Y3Pd [Pnma] by r2SCAN meta-GGA -> density 5.48 g/cm³
OSc$_2$Sn [Pnma, orthorhombic] by r2SCAN+rVV10 -> density 4.84 g/cm³, energy above competing phases 97 meV/atom, cohesive energy 5.67 eV/atom, states at Fermi level 0.42 per eV per atom
EuS$_4$Tb$_2$ [I$\bar{4}$2d, tetragonal] by r2SCAN meta-GGA -> density 6.57 g/cm³, energy above competing phases 34 meV/atom
Cd$_2$Hg$_2$Te$_5$Zn [I$\bar{4}$m2, tetragonal] by r2SCAN+rVV10 -> density 6.63 g/cm³, energy above competing phases 11 meV/atom, cohesive energy 2.20 eV/atom
zinc-blende AlAs [F$\bar{4}$3m, cubic], -0.75% (110) biaxial strain by r2SCAN meta-GGA -> density 3.737 g/cm³, mean distance to the nearest neighbour 2.446 Å, shortest distance from Al to its first shell of neighbours 2.446 Å, longest distance from Al to its first shell of neighbours 2.454 Å, strain normal to the (110) plane 0.449 % [expt.: unstrained AlAs (F-43m): density 3.72 g/cm³]
BiCu3Ni4O12 [Im-3] by r2SCAN meta-GGA -> density 7.35 g/cm³, energy above competing phases 7 meV/atom, cohesive energy 4.28 eV/atom, states at Fermi level 0.17 per eV per atom
Au$_5$Rh$_3$Ta$_4$ [Cm, monoclinic] by r2SCAN meta-GGA -> density 16.99 g/cm³, mean distance to the nearest neighbour 2.706 Å, lattice constant a 7.679 Å, lattice constant b 8.249 Å, lattice constant c 6.514 Å, β of the conventional cell 107.1 °
non-crystalline 51.5Al$_2$O$_3$–33.3TiO$_2$–15.2SiO$_2$ (mol%) by r2SCAN+rVV10 (remark: a learned potential made the glass) -> density 3.314 g/cm³, Young's modulus 139.181 GPa, mean coordination of the cations 4.777, mean bond length 1.832 Å, formation energy -3.197 eV/atom
Ag2In2SeS3 [C2] by r2SCAN+rVV10 -> density 5.15 g/cm³, energy above competing phases 5 meV/atom, cohesive energy 3.47 eV/atom
Cd$_3$O$_9$PbSi$_2$ [P2$_1$/c, monoclinic] by r2SCAN meta-GGA -> density 6.46 g/cm³, energy above competing phases 20 meV/atom, cohesive energy 4.66 eV/atom
Bi$_5$In$_2$Ni$_3$ [P2/m, monoclinic] by r2SCAN+rVV10 -> density 9.67 g/cm³, energy above competing phases 34 meV/atom, cohesive energy 3.33 eV/atom, states at Fermi level 0.38 per eV per atom
Si$_3$Te$_4$ [R$\bar{3}$m, rhombohedral] by rev-vdW-DF2 -> density 5.470 g/cm³, mean distance to the nearest neighbour 2.767 Å, lattice constant a 3.922 Å, lattice constant c 40.65 Å, mean distance from the Si site to its 6 nearest neighbours 2.841 Å
Ba$_2$F$_2$O$_2$ [C2/m, monoclinic] by r2SCAN meta-GGA (remark: elastically unstable) -> density 5.06 g/cm³
non-crystalline Ge$_{32}$Se$_{39}$Te$_{29}$ by r2SCAN+rVV10 (remark: a learned potential made the glass) -> density 4.72 g/cm³
non-crystalline 53.4SiO$_2$–24.2Ta$_2$O$_5$–22.4MgO (mol%) by a learned potential -> density 4.532 g/cm³, number density 68.973 atoms/nm³, mean coordination of the cations 4.721
non-crystalline Sb$_{30}$As$_{22}$Se$_{31}$Te$_{17}$ by r2SCAN+rVV10 (remark: a learned potential made the glass) -> density 5.274 g/cm³, Young's modulus 19.267 GPa, mean coordination 2.630, mean bond length 2.663 Å, formation energy -0.040 eV/atom